Compound	Symmetry	Method	Result
PdCuIn	P3m1	DFT (LDA)	conventional cell volume 89.84 Å³; number of formula units Z 2; volume per atom 14.97 Å³
PtAu2Cu4	I4/mmm	rVV10	conventional cell volume (14 atoms) 226.3 Å³
Zr2Si	I4/mcm	optB86b-vdW	conventional cell volume 229.9 Å³; number of formula units Z 4; volume per atom 19.16 Å³
bismuth-IV	Cmce	DFT (LDA)	conventional cell volume 497.4 Å³; number of atoms in the cell 16
Zr3RuLiZn	I4/mmm	mBEEF	conventional cell volume (24 atoms) 429.1 Å³
B5Sb3As2	Imm2	PET-OMat-S (machine-learned potential)	conventional cell volume 331.2 Å³; number of formula units Z 2
La4AgAu3Si4	Imm2	PET-OMAD-S (machine-learned potential)	conventional cell volume (24 atoms) 538.9 Å³
Mg3Zn5CdSe9	P31m	DFT-PBEsol	conventional cell volume (18 atoms) 435.8 Å³
MgCuZn4O6	P3	DFT-PBEsol	conventional cell volume 141.6 Å³; number of atoms in the cell 12; volume per atom 11.80 Å³
B2 YZn	Pm-3m	DFT (LDA)	conventional cell volume 41.94 Å³; number of formula units Z 1
Sr2Ca2SiGeO8	C2	DFT-HSE06	conventional cell volume 405.3 Å³; number of formula units Z 2
HfFe5	P6/mmm	DFT-r2SCAN	conventional cell volume (Z = 1) 82.02 Å³
LaScSi2B2O10	Pc	DFT-r2SCAN	conventional cell volume (Z = 2) 339.5 Å³; volume per atom 10.61 Å³
Ga4P2AsSb	R3m	MACE-MPA-0 (machine-learned potential)	conventional cell volume (hexagonal axes) 567.1 Å³; number of atoms in the cell 24
TiNiSi	P4/nmm	SCAN	conventional cell volume 78.50 Å³; number of formula units Z 2
TiNi4Zn3	Pmma	DFT-r2SCAN	conventional cell volume (Z = 2) 191.0 Å³